Computed values

Crystal; Space group; Functional; Result
Pt2BiTe; P-6m2; r2SCAN; "energy above hull 85 meV/atom; cohesive energy 4.22 eV/atom; states at Fermi level 0.57 per eV per atom; unenhanced Sommerfeld coefficient 5.40 mJ/(mol K²); density 13.42 g/cm³; formation energy with spin-orbit coupling -0.153 eV/atom"
CoPd12Cu3; P4/mmm; r2SCAN; "energy above hull 14 meV/atom; cohesive energy 4.14 eV/atom; states at Fermi level 0.99 per eV per atom; unenhanced Sommerfeld coefficient 37.4 mJ/(mol K²); density 11.18 g/cm³"
TaNb6Mo3; P21/m; r2SCAN; "energy above hull 21 meV/atom; cohesive energy 6.42 eV/atom; states at Fermi level 0.92 per eV per atom; unenhanced Sommerfeld coefficient 21.8 mJ/(mol K²); density 9.91 g/cm³; formation energy with spin-orbit coupling -0.081 eV/atom"
ScNiCu2; I-4m2; r2SCAN; "energy above hull 88 meV/atom; cohesive energy 4.34 eV/atom; states at Fermi level 0.40 per eV per atom; unenhanced Sommerfeld coefficient 3.80 mJ/(mol K²); density 7.22 g/cm³"
Nb12Ga3Sn; Pmmm; r2SCAN; "energy above hull 40 meV/atom; cohesive energy 5.79 eV/atom; states at Fermi level 1.34 per eV per atom; unenhanced Sommerfeld coefficient 50.7 mJ/(mol K²); density 8.52 g/cm³; formation energy with spin-orbit coupling -0.228 eV/atom"
AgCu2O4; P-1; r2SCAN; "energy above hull 75 meV/atom; cohesive energy 3.59 eV/atom; states at Fermi level 0.43 per eV per atom; unenhanced Sommerfeld coefficient 7.00 mJ/(mol K²); density 5.74 g/cm³"
BaMg2In2; P4/nmm; r2SCAN; "energy above hull 44 meV/atom; cohesive energy 2.43 eV/atom; states at Fermi level 0.53 per eV per atom; unenhanced Sommerfeld coefficient 6.20 mJ/(mol K²); density 4.62 g/cm³"
Sc8CP3Se4; R-3m; r2SCAN; "energy above hull 26 meV/atom; cohesive energy 5.47 eV/atom; states at Fermi level 0.36 per eV per atom; unenhanced Sommerfeld coefficient 13.6 mJ/(mol K²); density 4.31 g/cm³"